Computed values

Calculations on monoclinic Sr$_{3}$CaPd$_{2}$Ni$_{2}$As$_{8}$ (#8) with MACE-MPA-0 (machine-learned potential) yield a unit cell volume of 673.3 Å³ and a number of atoms in the cell of 32.
With PET-MAD-S 1.6 (machine-learned potential), we obtain for monoclinic VNO (#14) a unit cell volume of 108.2 Å³ and a number of formula units Z of 4.
Calculations on monoclinic BiSb$_{3}$S$_{2}$Te$_{4}$ (#8) with DFT (LDA) yield a unit cell volume (20 atoms) of 573.9 Å³.
With DFT (PBEsol), we obtain for rhombohedral SnPb$_{3}$SSe$_{3}$ (#160) a unit cell volume (hexagonal axes, 24 atoms) of 652.7 Å³ and a volume per atom of 27.20 Å³.
Calculations on monoclinic AgHgSCl (#10) with r2SCAN+rVV10 yield a unit cell volume of 193.1 Å³ and a number of formula units Z of 2.
With DFT (r2SCAN), we obtain for orthorhombic NbSbO$_{4}$ (#52) a unit cell volume of 331.7 Å³ and a number of formula units Z of 4.
With DFT (r2SCAN), we obtain for cubic Gd$_{2}$Ru$_{6}$BC (#225) a unit cell volume of 581.2 Å³ and a number of formula units Z of 4.
Calculations on 2H-tungsten(IV) selenide with r2SCAN+D4 yield a unit cell volume of 124.9 Å³ and a number of atoms in the cell of 6.
Calculations on hexagonal vanadium cobalt silicide (VCoSi) (#189) with DFT (r2SCAN) yield a unit cell volume (Z = 3) of 107.3 Å³.
With DFT (r2SCAN), we obtain for rhombohedral iron niobium oxide (FeNbO$_{3}$) (#148) a unit cell volume (hexagonal axes) of 331.6 Å³, a number of formula units Z of 6 and a volume per atom of 11.05 Å³.
Calculations on Y2S3 (Ia-3) with MACE-MPA-0 (machine-learned potential) yield a unit cell volume of 2078 Å³ and a number of atoms in the cell of 80.
Calculations on rhombohedral Ti$_{3}$NbCN$_{3}$ (#160) with PET-MAD-S 1.6 (machine-learned potential) yield a unit cell volume (hexagonal axes, 24 atoms) of 240.9 Å³.
With DFT (r2SCAN), we obtain for hexagonal BaCoSbH$_{2}$ (#194) a unit cell volume (Z = 2) of 172.0 Å³.
With rigid-ion Morse (force field), we obtain for alpha-quartz germanium(IV) oxide (#154) a unit cell volume of 149.6 Å³ and a number of atoms in the cell of 9.
Calculations on tetragonal V$_{4}$Rh$_{5}$ intermetallic (#139) with DFT (r2SCAN) yield a unit cell volume (Z = 2) of 243.8 Å³ and a volume per atom of 13.55 Å³.
Calculations on kesterite Cu2CdGeS4 (I-4) with rev-vdW-DF2 yield a unit cell volume of 327.8 Å³, a number of atoms in the cell of 16 and a volume per atom of 20.49 Å³.